Simulation summary

[r2SCAN] Ag2GaBO4 (space group P1): cell volume (Z = 6) = 590.4 Å³
[SevenNet-l3i5 (machine-learned potential)] Co2NiSi6 (space group Immm): cell volume = 232.0 Å³, number of formula units Z = 2
[AM05] Ge5S2Se3 (space group I4/mmm): unit cell volume = 412.6 Å³, number of formula units Z = 2
[r2SCAN+rVV10] MgCd(BF4)F3 (space group P-3): unit cell volume = 253.2 Å³, number of atoms in the cell = 20
[PBE] LuYO3 (space group P3m1): volume of the unit cell (Z = 1) = 66.90 Å³
[r2SCAN] CaNi5 (space group P6/mmm): unit cell volume = 80.10 Å³, number of atoms in the cell = 6
[HSEsol] TaVWRu (space group P4mm): unit cell volume = 58.89 Å³, number of atoms in the cell = 4
[r2SCAN] Ag2Pd2AuSn (space group P1): unit-cell volume (Z = 1) = 102.3 Å³
[AM05] BaMgHfTiO6 (space group F-43m): conventional cell volume (40 atoms) = 514.5 Å³, volume per atom = 12.86 Å³
[rev-vdW-DF2] SnO (space group P6_3mc): unit cell volume (4 atoms) = 80.55 Å³
[PBE] TiRhIrAl (space group P4mm): unit cell volume = 57.91 Å³, number of atoms in the cell = 4
[r2SCAN] Pt7In3 (space group C2/m): unit-cell volume = 331.1 Å³, number of formula units Z = 2, volume per atom = 16.56 Å³
[r2SCAN] Sc3AlB (space group Pm-3m): unit cell volume (5 atoms) = 100.3 Å³
[LDA] BP (space group P6_3/mmc): conventional cell volume = 61.95 Å³, number of formula units Z = 2
[r2SCAN+U] KTlMnCl6 (space group I-4): cell volume V (Z = 2) = 505.1 Å³
[PBEsol] CaZn5P4 (space group P-3m1): unit-cell volume = 173.7 Å³, number of atoms in the cell = 10
[r2SCAN] Cd2ZnS3 (space group Imm2): conventional cell volume (Z = 2) = 279.4 Å³
[PET-OMat-S (machine-learned potential)] AuPt (space group P-6m2): unit-cell volume (Z = 1) = 41.07 Å³
[r2SCAN+U] FeF3 (space group R32): unit cell volume (hexagonal axes) = 576.5 Å³, number of formula units Z = 12, volume per atom = 12.01 Å³
[HSE06] Zr2TaIr (space group Cmmm): volume of the conventional unit cell = 151.4 Å³, number of atoms in the cell = 8
[PET-MAD-S 1.6 (machine-learned potential)] Ga3AlN4 (space group P3m1): cell volume V = 89.10 Å³, number of formula units Z = 1
[MACE-MPA-0+D3(BJ) (machine-learned potential)] Sr2HfPbO6 (space group P4/mmm): volume of the conventional unit cell (10 atoms) = 146.3 Å³
[rSCAN] MgTiPdIn (space group F-43m): cell volume V = 282.5 Å³, number of formula units Z = 4
[PET-MAD-S 1.6 (machine-learned potential)] YAgSSe (space group P21): cell volume V (8 atoms) = 185.7 Å³
[r2SCAN+rVV10] TaN (space group P6_3/mmc): unit cell volume (4 atoms) = 43.00 Å³
[r2SCAN] Hf4BeN2 (space group Cmcm): volume of the conventional unit cell (Z = 4) = 398.4 Å³
[r2SCAN+D3(BJ)] AuC2N3 (space group Cmcm): unit-cell volume (Z = 4) = 329.2 Å³, volume per atom = 13.72 Å³
[PBE] MnP-type PdSi (space group Pnma): cell volume = 120.4 Å³, number of atoms in the cell = 8
[r2SCAN] Ga4O3 (space group C2/c): conventional cell volume = 1689 Å³, number of formula units Z = 16, volume per atom = 15.08 Å³
[HSE06] Sc2AgAuAl2 (space group P3): unit cell volume = 333.7 Å³, number of formula units Z = 3
[SevenNet-l3i5 (machine-learned potential)] TaNbC2 (space group P-6m2): volume of the conventional unit cell = 46.88 Å³, number of formula units Z = 1
[LDA] GeH4 (space group I-43m): unit cell volume (10 atoms) = 118.8 Å³